Simulation summary

When CuGe4Se2Te3 (space group Cm) is calculated with DFT (PBEsol), the conventional cell volume (20 atoms) is 453.7 Å³.